Simulation summary

orthorhombic Be2PN3 (Cmc2_1, no. 36), Si(N) defect, 4a (0, 0.35, 0.86) by r2SCAN with HSE06 band edges (remark: further charges may be stable) => number of unpaired electrons per defect of charge +3 0.00, number of unpaired electrons per defect of charge +1 0.00, number of unpaired electrons per defect of charge 0 1, number of unpaired electrons per defect of charge -1 0.00
monoclinic Cs5As3O10 (C2, no. 5) by r2SCAN+rVV10 => ρ 4.39 g/cm3, energy relative to the most stable decomposition products 8 meV/atom, cohesive energy 4.14 eV/atom
monoclinic C4H6Mn2O6 (P2_1/c, no. 14) by r2SCAN+U+rVV10 shifted to the HSE06 gap => index of refraction at 589 nm almost perpendicular to the ab-plane 1.61, principal refractive index at 589 nm (8° from a) 1.70, RI at 589 nm (along b) 1.75
cubic CuRhCoNb (F-43m, no. 216) by r2SCAN => number of 4d electrons per niobium atom in filled states 4.3, centre of gravity of the occupied Nb 4d states with respect to the Fermi energy -2.98 eV, number of 3d electrons per cobalt atom in filled states 7.8, centre of gravity of the occupied Co 3d states with respect to the Fermi energy -2.06 eV, number of 4d electrons per rhodium atom in filled states 8.3, centre of gravity of the occupied Rh 4d states with respect to the Fermi energy -3.14 eV